At the r²SCAN level, Ag3SbS4 (Pmn21) shows a Tr(ε_∞)/3 of 7.95. According to r2SCAN+rVV10 and r2SCAN, Ag2CdSnS4 (I-42m) has a Tr(ε_∞)/3 of 6.94.